| Formula | Symmetry | Functional | Result |
|---|---|---|---|
| Hf5In4Al | P4/mmm | r2SCAN meta-GGA | average Bader charge of Hf 0.75 e; average Bader charge of In -0.78 e; average Bader charge of Al -0.65 e |
| Ba2Ag3ZnBi4 | P-4m2, #115 | r2SCAN+rVV10 | average Bader charge of Ba 1.32 e; average Bader charge of Ag -0.30 e; average Bader charge of Zn 0.16 e; average Bader charge of Bi -0.48 e |